Computed values

praseodymium oxide chloride [P4/nmm] by DFT (LDA) -> volume of the unit cell 102.5 Å³, number of atoms in the cell 6
SrRu3Ga2 [P6/mmm] by PET-OMat-S (machine-learned potential) -> cell volume V (Z = 1) 108.1 Å³
RhBO3 [P63/m] by DFT (r2SCAN) -> volume of the unit cell 102.6 Å³, number of formula units Z 2, volume per atom 10.26 Å³
rock-salt BaTe [Fm-3m] by DFT (PBEsol) -> unit cell volume (Z = 4) 336.2 Å³, volume per atom 42.03 Å³
ordered BeHg2Se2.5Te0.5 [P3m1] by PET-OMAD-S (machine-learned potential) -> volume of the conventional unit cell (12 atoms) 304.5 Å³, volume per atom 25.37 Å³
KNa5Se3 [Cmcm] by r²SCAN+rVV10 -> unit cell volume (Z = 4) 958.3 Å³, volume per atom 26.62 Å³
paraelectric lithium metaniobate by PET-OMAD-S (machine-learned potential) -> cell volume (hexagonal axes, Z = 6) 317.6 Å³
Mg5SeS4 [I4/mmm] by DFT (r2SCAN) -> volume of the conventional unit cell 364.0 Å³, number of formula units Z 2
α-LiSiNO by DFT (PBEsol) -> unit cell volume 157.0 Å³, number of formula units Z 4
Tb6Co2Ga [Immm] by DFT (r2SCAN) -> volume of the unit cell 882.4 Å³, number of atoms in the cell 36, volume per atom 24.51 Å³
Y2MnCo8Cu [P-6m2] by DFT (r2SCAN) -> unit cell volume 169.3 Å³, number of formula units Z 1, volume per atom 14.11 Å³
Ni3Fe3Cu2 [Cmmm] by DFT (r2SCAN) -> volume of the conventional unit cell 180.5 Å³, number of formula units Z 2
HfZrTa6Ge4 [Amm2] by DFT (r2SCAN) -> unit cell volume 425.8 Å³, number of formula units Z 2
Cd3MgS3Se [P3m1] by PET-OMat-S (machine-learned potential) -> volume of the conventional unit cell 210.7 Å³, number of atoms in the cell 8, volume per atom 26.33 Å³
ScAsS4 [I-4] by HISS+SOC -> unit cell volume 317.6 Å³, number of formula units Z 2, volume per atom 26.47 Å³
ScV3O6 [R3] by hybrid DFT (HSE06) -> unit cell volume (hexagonal axes) 314.0 Å³, number of formula units Z 3
LaInS2 [R-3m] by hybrid DFT (HSE06) -> cell volume V (hexagonal axes, 12 atoms) 348.5 Å³
FeNi14Ru [Amm2] by DFT (r2SCAN) -> conventional cell volume 348.5 Å³, number of atoms in the cell 32
Zn2STe [R3m] by DFT (r2SCAN) -> volume of the conventional unit cell (hexagonal axes) 862.5 Å³, number of formula units Z 9
SrAg2Zn2 [I4/mmm] by PET-MAD-S 1.6 (machine-learned potential) -> conventional cell volume 215.8 Å³, number of formula units Z 2, volume per atom 21.58 Å³
AgAl3 [P-6m2] by WC -> conventional cell volume 65.65 Å³, number of formula units Z 1
MnGaB [C2/m] by hybrid DFT (HSE06) -> cell volume V (12 atoms) 122.6 Å³
BaTaO3 [Pm-3m] by DFT (r2SCAN) -> conventional cell volume (Z = 1) 68.70 Å³, volume per atom 13.74 Å³
Mo5Re3 [P42/nnm] by DFT (r2SCAN) -> unit-cell volume (16 atoms) 246.7 Å³
Mn3Ga2O8 [C2/m] by r²SCAN+U -> unit-cell volume (Z = 2) 276.6 Å³
TaVGe [P4/nmm] by r²SCAN+D3(BJ) -> cell volume 89.61 Å³, number of formula units Z 2, volume per atom 14.94 Å³
caesium magnesium chloride [P63/mmc] by DFT (PBEsol) -> volume of the conventional unit cell (10 atoms) 275.6 Å³
rock-salt RbH [Fm-3m] by revTPSS -> unit-cell volume 217.5 Å³, number of atoms in the cell 8
MoCo2Al [Fm-3m] by PET-OMat-S (machine-learned potential) -> cell volume V (Z = 4) 203.8 Å³, volume per atom 12.74 Å³
Pb3Ge4S3Se4 [R3m] by PBE0-1/3+SOC (remark: doubtful: it relaxed to a cell whose proportions differ from the given one's by over 8%) -> unit cell volume (hexagonal axes, Z = 3) 1050 Å³, volume per atom 25.00 Å³
SnC3 [P-4m2] by DFT (PBE) -> unit cell volume (Z = 1) 41.49 Å³
GeN [Pnnm] by DFT (r2SCAN) -> unit cell volume 117.4 Å³, number of formula units Z 4